Simulation summary

crystal & symmetry & system & method & remark & surface energy [J/m2] \\
\hline
NiIrSb$_2$ & Pnnm & (120) slab, non-spin-polarized & r2SCAN+rVV10 & - & 1.46 \\
MgZr$_4$C$_3$ & R$\bar{3}$m & (01$\bar{1}$2) slab, top layer Zr, then C, Zr and MgC & r²SCAN & - & 2.06 \\
SrGeF6 & Fm-3m & (110) surface, 14.9 Å film & r2SCAN+SOC & - & 0.58 \\
Zn$_9$B$_2$N$_8$ & P2$_1$3 & (110) slab & r²SCAN & - & 0.85 \\
Er2RhSi3 & Fmmm & (100) surface & r2SCAN+rVV10 & - & 1.96 \\
YZnSi & P63/mmc & (10-12) surface & r²SCAN & - & 1.25 \\
Al$_2$NP & Cm & (010) slab, film thickness 5.2 Å & HSE06 & - & 1.17 \\
Fe$_7$Co$_4$Ga & P$\bar{1}$ & (101) slab & r²SCAN & - & 2.42 \\
CsAsH & C2/m & (010) slab, film thickness 14.1 Å & PET-OMAD-S (machine-learned potential) & - & 0.33 \\
ZnIn$_2$GeN$_4$ & I$\bar{4}$2m & (102) slab & r²SCAN & - & 1.67 \\
V3Se4 & C2/m & (010) surface, 5.0 Å film & SevenNet-l3i5 (machine-learned potential) & not the ground state & 0.60 \\
PdCu$_4$ & P4$_2$/m & (121) slab & r²SCAN & - & 1.72 \\